crystal	symmetry	case	theory	calculated energy band gap [eV]
Ga2 In4 S1 Se5	P3m1, #156	at 4 GPa	MS-B86bl	0.79